Calculated properties

Task: estimate the r²SCAN result for orthorhombic Zr₂CoPt (space group Pmc2₁).
Answer: ΔH_f -0.69 eV atom⁻¹

Q: What does GGA-PBE give for monoclinic Tl₂Hg₃Te₄ (space group C2/c)?
A: The ΔH_f is -0.20 eV atom⁻¹.

Task: estimate the r²SCAN result for tetragonal Mn₂Fe₃B₂ (space group I4₁/amd).
Answer: ΔH_f -0.22 eV atom⁻¹

Q: What does r²SCAN give for orthorhombic KBaHg₄ (space group Imm2)?
A: The ΔH_f is -0.43 eV atom⁻¹.

Task: estimate the r²SCAN result for tetragonal ordered Hf₀.₈Zr₀.₂Ru (space group P4/mmm).
Answer: ΔH_f -0.83 eV atom⁻¹

Task: estimate the HSE result for OsO4 (space group C2/c).
Answer: ΔH_f -0.80 eV atom⁻¹
In the lab, OsO4 (C2/c) shows a formation enthalpy of -94.2 kcal/mol (yellow, 298 K).

Q: What does r²SCAN give for orthorhombic Y₃AgZn (space group Cmcm)?
A: The ΔH_f is -0.27 eV atom⁻¹.

Q: What does vdW-DF2 give for tetragonal RbPb₂Br₅ (space group I4/mcm)?
A: The ΔH_f is -1.25 eV atom⁻¹.

Q: What does r²SCAN give for triclinic LiLa₂V₃O₆(CO₃)₂ (space group P1̄)?
A: The ΔH_f is -2.63 eV atom⁻¹.

Q: What does optB88-vdW give for rhombohedral ordered MgIn₁.₅Ga₀.₅O₄ (space group R3̄m) (remark: doubtful: it includes the strain energy of another functional's geometry)?
A: The ΔH_f is -2.12 eV atom⁻¹.

Q: What does rVV10 give for orthorhombic dicesium chromate (Cs₂CrO₄) (space group Pnma)?
A: The ΔH_f is -2.23 eV atom⁻¹.
When it is measured, the formation enthalpy is -1429 kJ/mol (orthorhombic).

Q: What does DFT-LDA give for tetragonal MnCo₅P (space group P4/mmm) (remark: doubtful: it includes the strain energy of another functional's geometry)?
A: The ΔH_f is -0.25 eV atom⁻¹.